With r2SCAN meta-GGA, we obtain for ordered AmOBr0.5Cl0.5 (space group P4mm) (+3% biaxial strain in the (100) plane, other dimensions held) a net magnetization of 2.00 μ_B/atom.

Calculations on sodium gadolinium titanium oxide (NaGdTiO4) (space group Pbcm) with r2SCAN meta-GGA yield a net magnetization of 0.00 μ_B/atom.

With r2SCAN+rVV10, we obtain for LiAlHO (space group P-3m1) a net magnetization of 0.00 μ_B/atom.

With r2SCAN+U, we obtain for magnesium vanadium oxide (MgVO2) (space group Fd-3m) a net magnetization of 0.00 μ_B/atom.

With r2SCAN meta-GGA, we obtain for intermetallic VRuBe2 (space group I4/mmm) a net magnetization of 0.00 μ_B/atom.

With r2SCAN meta-GGA, we obtain for Na4GaAl2Si3O12Cl (space group Cc) a net magnetization of 0.00 μ_B/atom.

With r2SCAN meta-GGA, we obtain for Gd2Sn2O7 (space group Fd-3m) a net magnetization of 0.00 μ_B/atom.

With r2SCAN+U, we obtain for cesium manganese fluoride (Cs3MnF6) (space group I4/mmm) a net magnetization of 0.40 μ_B/atom.

Calculations on K2Cu(SeO4)2·6H2O (space group P21/c) with r2SCAN+U+rVV10 (remark: the magnetic order is undecided) yield a net magnetization of 0.03 μ_B/atom.

With r2SCAN meta-GGA, we obtain for vanadium iron germanide (V2FeGe) (space group Ama2) a net magnetization of 0.00 μ_B/atom.

With r2SCAN+rVV10, we obtain for strontium yttrium osmium bromide (SrY6OsBr12) (space group R-3) a net magnetization of 0.10 μ_B/atom.

Calculations on MnInAl (space group P42/mmc) with HSE12s (remark: not the ground state) yield a net magnetization of 1.26 μ_B/atom.